Calculated properties

revPBE predicts that wolframite-type MgMoO4 has an energy of formation of -2.13 eV/atom. Experimentally, MgMoO4 (C2/m) has a formation enthalpy of -1400.1 kJ/mol (298 K).

r2SCAN+U predicts that K2NiCl3F [Immm, no. 71] has an energy of formation of -1.98 eV/atom.

TM predicts that Ra4As3PH4 [R3m, no. 160] has an energy of formation of -0.70 eV/atom.

HSEsol gives cadmium indium tin arsenide (CdIn2SnAs4) [I-42m, no. 121] an energy of formation of -0.26 eV/atom.

DFT-HSE06 predicts that AgAl7 intermetallic [P4/mmm, no. 123] has an energy of formation of 0.01 eV/atom.

optB88-vdW gives ZrTiTa4Mo6 intermetallic [C2/m, no. 12] (remark: doubtful: it includes the strain energy of another functional's geometry) an energy of formation of -0.12 eV/atom.

DFT-r2SCAN gives magnesium rhodium aluminum germanide (Mg2Rh4AlGe) [P4/mmm, no. 123] an energy of formation of -0.80 eV/atom.

PET-OMat-S+D3(BJ) (machine-learned potential) predicts that SbAs3Se6 [Pmc21] has an energy of formation of -0.13 eV/atom.

DFT (LDA) predicts that Ga3In2As4Sb [Cm] (remark: doubtful: it includes the strain energy of another functional's geometry) has an energy of formation of -0.21 eV/atom.

r2SCAN+rVV10 predicts that TiSe [P21/m] has an energy of formation of -1.25 eV/atom. As measured, TiSe (phase not stated) has a formation enthalpy of -222 kJ/mol (298.15 K, provisional value, uncertainty 42 kJ/mol, phase homogeneity range uncertain, calorimetry).

r2SCAN+rVV10 gives U2O3Cl4 [C2/m, no. 12] an energy of formation of -2.71 eV/atom.

DFT-r2SCAN gives calcium cerium neptunium nitride (Ca4Ce3NpN8) [R-3m, no. 166] an energy of formation of -1.52 eV/atom.

DFT-r2SCAN predicts that Ca6Sn2NH [Fm-3m, no. 225] has an energy of formation of -0.92 eV/atom.

DFT-r2SCAN predicts that rhodium gallium germanide (Rh5Ga4Ge) [P4/mmm, no. 123] has an energy of formation of -0.63 eV/atom.

DFT-r2SCAN predicts that layered perovskite NaYTiO4 [Pbcm, no. 57] has an energy of formation of -3.26 eV/atom.

MACE-MPA-0 (machine-learned potential) predicts that YOI [P4/nmm, no. 129] (remark: doubtful: it includes the strain energy of another functional's geometry) has an energy of formation of -2.87 eV/atom.

r2SCAN+U predicts that barium lead gallium oxide (BaPbGa2O5) [Imma, no. 74] (ISPIN = 1) has an energy of formation of -2.21 eV/atom.

DFT-r2SCAN gives TlCuCrS3 [P21/m] an energy of formation of -0.64 eV/atom.

PBEsol+D3(BJ)-ATM gives Cs2SnCl4Br2 [I4/mmm, no. 139] an energy of formation of -1.68 eV/atom.

SCAN gives NaSbSe3 [C2/m, no. 12] (remark: doubtful: it includes the strain energy of another functional's geometry) an energy of formation of -0.44 eV/atom.

r2SCAN+rVV10 gives chromium zinc phosphide (CrZn3P4) [I-42m, no. 121] an energy of formation of -0.03 eV/atom.

r2SCAN+rVV10 predicts that C16H22ORu [P-1, no. 2] has an energy of formation of -0.10 eV/atom.

r2SCAN+rVV10 gives Rb2PbHBr5 [Cmc2_1, no. 36] an energy of formation of -1.29 eV/atom.

optB86b-vdW gives TaAg4 intermetallic [I4/m, no. 87] an energy of formation of 0.35 eV/atom.

DFT-PBEsol gives iron gallium silicide (Fe4Ga3Si) [Im-3m, no. 229] an energy of formation of -0.25 eV/atom.

DFT-r2SCAN gives Co5Ni2Rh2 intermetallic [P-1, no. 2] an energy of formation of 0.02 eV/atom.

r2SCAN+rVV10 gives Tl2Sn3Te4 [C2/m] an energy of formation of -0.26 eV/atom.

DFT-r2SCAN gives TaIr3Pd2 intermetallic [P4mm, no. 99] an energy of formation of -0.44 eV/atom.

SevenNet-0 (machine-learned potential) predicts that Co6NiPd [Pm] (Pm order with 67% unlike pairs) has an energy of formation of 0.02 eV/atom.

DFT-r2SCAN predicts that Ga7P4Sb3 [R3m, no. 160] has an energy of formation of -0.31 eV/atom.

DFT (LDA) gives CoNi2Al3 [P-3m1] an energy of formation of -0.67 eV/atom.

DFT-r2SCAN gives VNi5Cu2 intermetallic [I4/mmm, no. 139] an energy of formation of -0.10 eV/atom.